Simulation summary

r²SCAN run on RuSiTa [Ima2] finished: Drude plasma frequency = 2.02 eV, Fermi velocity vF (rms) = 1.99 ×10⁵ m/s, ρλ = 25.9 ×10⁻¹⁶ Ω m², minimum plasma frequency = 1.27 eV, Drude plasma energy (maximum over directions) = 2.91 eV, ρλ product along the best axis = 12.8 ×10⁻¹⁶ Ω m²
r²SCAN run on Ag3La4Zn2 [P-3m1] finished: Drude plasma frequency = 3.06 eV, Fermi velocity vF (rms) = 3.53 ×10⁵ m/s, ρλ = 19.8 ×10⁻¹⁶ Ω m², minimum plasma frequency = 2.54 eV, Drude plasma energy (maximum over directions) = 3.28 eV, ρλ product along the best axis = 17.4 ×10⁻¹⁶ Ω m²
r2SCAN+U run on Cu3O4Y [Pm-3n] finished: Drude plasma frequency = 1.99 eV, Fermi velocity vF (rms) = 2.68 ×10⁵ m/s, ρλ = 36.1 ×10⁻¹⁶ Ω m², transport spin polarization Pt = -100 %
r²SCAN run on BaSn2Y [P4/mmm] finished: Drude plasma frequency = 3.36 eV, Fermi velocity vF (rms) = 5.41 ×10⁵ m/s, ρλ = 27.5 ×10⁻¹⁶ Ω m², minimum plasma frequency = 3.11 eV, Drude plasma energy (maximum over directions) = 3.49 eV, ρλ product along the best axis = 27.3 ×10⁻¹⁶ Ω m²
r2SCAN+U run on Mn2O9Sr3W [P-3m1] finished: Drude plasma frequency = 0.79 eV, Fermi velocity vF (rms) = 3.45 ×10⁵ m/s, minimum plasma frequency = 0.49 eV, Drude plasma energy (maximum over directions) = 0.90 eV
r²SCAN run on BaCa2Si6 [Immm] finished: Drude plasma frequency = 2.40 eV, Fermi velocity vF (rms) = 5.91 ×10⁵ m/s, ρλ = 52.0 ×10⁻¹⁶ Ω m², minimum plasma frequency = 2.10 eV, Drude plasma energy (maximum over directions) = 2.79 eV, ρλ product along the best axis = 41.3 ×10⁻¹⁶ Ω m²
r²SCAN run on Ca3Cu2Ni4 [C2/m] finished: Drude plasma frequency = 3.46 eV, Fermi velocity vF (rms) = 4.04 ×10⁵ m/s, ρλ = 17.4 ×10⁻¹⁶ Ω m², minimum plasma frequency = 2.96 eV, Drude plasma energy (maximum over directions) = 3.98 eV, ρλ product along the best axis = 13.1 ×10⁻¹⁶ Ω m²
r²SCAN run on AgAuBaSn2 [I-4m2] finished: Drude plasma frequency = 5.08 eV, Fermi velocity vF (rms) = 8.73 ×10⁵ m/s, ρλ = 17.0 ×10⁻¹⁶ Ω m², minimum plasma frequency = 4.74 eV, Drude plasma energy (maximum over directions) = 5.70 eV, ρλ product along the best axis = 14.9 ×10⁻¹⁶ Ω m²